Computed values

Compound; Space group; Method; Result
Bi2Te3/MoSi2N4 bilayer; -; r2SCAN+rVV10; "binding energy 15.7 meV/Å²; spacing 3.53 Å"
La2Ag4InSn3; P-4m2; r2SCAN; "field gradient Vzz (La) 6.09 ×10²¹ V/m²; field gradient's asymmetry (La) 0.37; quadrupole coupling size (La) 30.3 MHz; highest NQR line (La) 6.41 MHz; field gradient Vzz (In) -11.2 ×10²¹ V/m²; field gradient's asymmetry (In) 0.00"
C10H12N4O5S; P1; r2SCAN+rVV10; "shear modulus 8.0 GPa; Young's modulus 21.3 GPa; Poisson ratio 0.32; density 1.71 g/cm³; hydrostatic bulk modulus 18.9 GPa; universal anisotropy index 3.1"
BiMgCdInO6; R3; r2SCAN; formation energy -1.65 eV/atom